Task: estimate the r2SCAN meta-GGA result for ordered GdBeGe<sub>0.5</sub>Si<sub>0.5</sub> [P-6m2].
Answer: energy above the convex hull 0.0 meV per atom, cohesive energy (E<sub>coh</sub>) 4.72 eV/atom, density of states at the Fermi level 0.40 per eV per atom, band value of the electronic specific heat coefficient 2.85 mJ/(mol K²) and mass density 6.59 g/cm^3

Task: estimate the r2SCAN meta-GGA result for Ag<sub>2</sub>Mg<sub>3</sub>Sc [Pmc2<sub>1</sub>].
Answer: energy above the convex hull 24 meV per atom, cohesive energy (E<sub>coh</sub>) 2.64 eV/atom, density of states at the Fermi level 0.53 per eV per atom, band value of the electronic specific heat coefficient 7.44 mJ/(mol K²) and mass density 4.57 g/cm^3

Task: estimate the r2SCAN meta-GGA result for Zr5Mn4Ni [P4/mmm].
Answer: energy above the convex hull 115 meV per atom, cohesive energy (E<sub>coh</sub>) 4.68 eV/atom, density of states at the Fermi level 0.70 per eV per atom, band value of the electronic specific heat coefficient 16.4 mJ/(mol K²) and mass density 6.65 g/cm^3

Task: estimate the r2SCAN meta-GGA result for AmZn3P3 [Cmcm].
Answer: energy above the convex hull 19 meV per atom, cohesive energy (E<sub>coh</sub>) 3.05 eV/atom, density of states at the Fermi level 0.39 per eV per atom, band value of the electronic specific heat coefficient 6.44 mJ/(mol K²), mass density 6.47 g/cm^3 and ΔE<sub>f</sub> with SOC -0.662 eV/atom

Task: estimate the r2SCAN meta-GGA result for GaRhRuTi [F-43m].
Answer: energy above the convex hull 0.0 meV per atom, cohesive energy (E<sub>coh</sub>) 5.71 eV/atom, density of states at the Fermi level 0.07 per eV per atom, band value of the electronic specific heat coefficient 0.60 mJ/(mol K²) and mass density 9.63 g/cm^3

Task: estimate the r2SCAN meta-GGA result for InNiPr [P-62m].
Answer: energy above the convex hull 7 meV per atom, density of states at the Fermi level 0.96 per eV per atom, band value of the electronic specific heat coefficient 6.81 mJ/(mol K²) and mass density 7.99 g/cm^3

Q: What does r2SCAN meta-GGA give for Pd<sub>4</sub>MgBa<sub>2</sub>As<sub>3</sub> [P-4m2]?
A: The energy above the convex hull is 80 meV per atom, the cohesive energy (E<sub>coh</sub>) is 3.90 eV/atom, the density of states at the Fermi level is 0.54 per eV per atom, the band value of the electronic specific heat coefficient is 12.6 mJ/(mol K²) and the mass density is 7.43 g/cm^3.

Task: estimate the r2SCAN meta-GGA result for Al<sub>3</sub>ZnLa<sub>4</sub> [P4/mmm].
Answer: energy above the convex hull 66 meV per atom, cohesive energy (E<sub>coh</sub>) 3.86 eV/atom, density of states at the Fermi level 0.70 per eV per atom, band value of the electronic specific heat coefficient 13.20 mJ/(mol K²) and mass density 5.31 g/cm^3

Task: estimate the r2SCAN meta-GGA result for Ir<sub>4</sub>Co<sub>3</sub>Fe<sub>2</sub> [C2/m].
Answer: energy above the convex hull 95 meV per atom, cohesive energy (E<sub>coh</sub>) 5.79 eV/atom, density of states at the Fermi level 0.84 per eV per atom, band value of the electronic specific heat coefficient 17.73 mJ/(mol K²), mass density 15.21 g/cm^3 and ΔE<sub>f</sub> with SOC -0.019 eV/atom

Q: What does r2SCAN meta-GGA give for PtCoLa<sub>2</sub> [Amm2]?
A: The energy above the convex hull is 132 meV per atom, the cohesive energy (E<sub>coh</sub>) is 5.12 eV/atom, the density of states at the Fermi level is 0.58 per eV per atom, the band value of the electronic specific heat coefficient is 5.48 mJ/(mol K²), the mass density is 9.13 g/cm^3 and the ΔE<sub>f</sub> with SOC is -0.540 eV/atom.

Task: estimate the r2SCAN meta-GGA result for YMg4Pd [Pmma].
Answer: energy above the convex hull 19 meV per atom, cohesive energy (E<sub>coh</sub>) 2.86 eV/atom, density of states at the Fermi level 0.52 per eV per atom, band value of the electronic specific heat coefficient 7.32 mJ/(mol K²) and mass density 3.61 g/cm^3

Q: What does r2SCAN meta-GGA give for Au<sub>2</sub>BaSi<sub>2</sub> [I4/mmm]?
A: The energy above the convex hull is 59 meV per atom, the cohesive energy (E<sub>coh</sub>) is 4.11 eV/atom, the density of states at the Fermi level is 0.36 per eV per atom, the band value of the electronic specific heat coefficient is 4.25 mJ/(mol K²), the mass density is 9.16 g/cm^3 and the ΔE<sub>f</sub> with SOC is -0.482 eV/atom.